First-principles data

We ran GGA-PBE on CaLu<sub>2</sub>Te<sub>4</sub> (space group R-3m) and found that its conventional cell volume (hexagonal axes) is 730.0 Å³, its number of formula units Z is 3 and its volume per atom is 34.76 Å³. We ran r²SCAN on TiVN (space group Cmmm) and found that its conventional cell volume (Z = 4) is 137.1 Å³. We ran r2SCAN+rVV10 on CaCd<sub>2</sub>As<sub>2</sub> (space group P-3m1) and found that its conventional cell volume is 119.2 Å³ and its number of atoms in the cell is 5. We ran PET-OMAD-S (machine-learned potential) on TaV3Pt4 (space group I4/mmm) and found that its conventional cell volume (Z = 2) is 228.7 Å³. When Fe<sub>2</sub>CoPt<sub>3</sub>Rh<sub>2</sub> (space group Pmm2) is calculated with SevenNet-0 (machine-learned potential), the conventional cell volume is 110.3 Å³ and the number of formula units Z is 1. We ran r²SCAN on Ba<sub>3</sub>Sn<sub>2</sub>Ge<sub>2</sub> (space group Immm) and found that its conventional cell volume (14 atoms) is 484.0 Å³. When Au<sub>4</sub>InSb (space group F-43m) is calculated with r²SCAN, the conventional cell volume (Z = 4) is 494.7 Å³ and the volume per atom is 20.61 Å³. When NaAgFeCl<sub>4</sub> (space group I2<sub>1</sub>2<sub>1</sub>2<sub>1</sub>) is calculated with r2SCAN+U, the conventional cell volume (28 atoms) is 662.2 Å³ and the volume per atom is 23.65 Å³.